Calculated properties

| formula | space group | method | unit-cell volume (Z = 2) [Å³] | volume per atom [Å³] |
|---|---|---|---|---|
| ZrSiO | P4/nmm | PBE | 80.39 | 13.40 |